Simulation summary

L10 TiGa (P4/mmm) | DFT (r2SCAN) | magnetic moment per atom 0.00 Bohr magnetons per atom
I41/amd TiO2(101) on P-3m1 HfSe2(0001) | r2SCAN+rVV10 with HSE06 band edges | VBO (TiO₂ − HfSe₂) -2.43 eV | CBO (TiO₂ − HfSe₂) 0.168 eV
Li₂Se₂O₇ (Pnma, #62) | DFT (r2SCAN) | principal component of the electric field gradient at the lithium site 0.061 ×10²¹ V/m² | ηQ(Li) 0.66 | magnitude of the Li quadrupole coupling constant 0.059 MHz | highest NQR transition frequency for Li 0.032 MHz
hexagonal ZnIn₂S₄ (P3̄m1, #164) | r2SCAN+rVV10 | shear modulus G 16.4 GPa | tensile modulus 43.1 GPa | Poisson's coefficient ν 0.32 | mass per unit volume 4.34 g/cm3 | B 33.6 GPa | universal anisotropy index (5G_V/GR + KV/KR − 6) 3.0 [measured: ZnIn2S4 ((III)a layered polytype, R3m): density = 4.38 g/cm³]
wurtzite MgTe | r2SCAN+rVV10 with the gap of HSE06, with independent particles | optical constant k of the film at 193 nm 2.15 | film n at 193 nm 2.05
Tl₃Mg₂UTe₆ (C2/m, #12) | r2SCAN+rVV10 | shear modulus G 17.4 GPa | tensile modulus 44.8 GPa | Poisson's coefficient ν 0.29 | mass per unit volume 7.17 g/cm3 | B 35.5 GPa | universal anisotropy index (5G_V/GR + KV/KR − 6) 1.1
MnFe₆ (C2/m, #12), uniaxial strain ∥ [010]: +2% | DFT (r2SCAN) (remark: not the ground state; doubtful: it relaxed to a cell whose proportions differ from the given one's by over 8%) | magnetic moment per atom 2.90 Bohr magnetons per atom
Y₄PSe₂ (R3̄m, #166) | r2SCAN+rVV10 | volume dependence of the magnetic moment, ∂ln m/∂ln V -0.44 | B 73.6 GPa
Cs₄Cr₂S₅ (P1̄, #2) | r2SCAN+rVV10 | cell volume per atom 31.7 Å3/atom
Sm₂Pt₃Ge₅ (Ibam, #72) | DFT (r2SCAN) | 4p-projected electron count per Ge site in the occupied bands 2.8 | DOS-weighted average of E − EF over occupied Ge 4p states -4.25 eV
Ta4IrCu3Al4 (Amm2), at 10 GPa | DFT (LDA) | DOS within ~0.4 eV of EF 0.568 states/eV per atom
AgPd2Zn (P4/mmm), started as P4/mmm | r2SCAN+SOC | DOS within ~0.2 eV of EF 0.236 states/eV per atom | total-energy difference E − E_Fm3̄m -58.96 meV atom⁻¹
Nb3AlC (Pm-3m) | DFT (r2SCAN) | mass per unit volume 6.69 g/cm3 | ΔE vs. competing phases 298 meV atom⁻¹ | E_coh 6.33 eV/atom | N(EF) 1.15 per eV per atom
glassy Sn₂₀In₁₃.₉Si₁.₈O₆₄.₃ | r2SCAN+rVV10 (remark: a learned potential made the glass) | dens. 6.47 g/cm3
CaNiAs (I4₁md, #109) | DFT (r2SCAN) | free-carrier plasma frequency 3.77 eV | rms band velocity at the Fermi level 4.71 ×10⁵ m/s | ρ0 × λ 16.6 ×10⁻¹⁶ Ω m² | lowest Drude plasma frequency 3.77 eV | plasma frequency along the direction where it is highest 3.78 eV | ρ × λ (best axis) 15.5 ×10⁻¹⁶ Ω m²
MnHf₃Se₆ (R3̄, #148) | DFT (r2SCAN) | volume dependence of the magnetic moment, ∂ln m/∂ln V 0.41 | B 53.2 GPa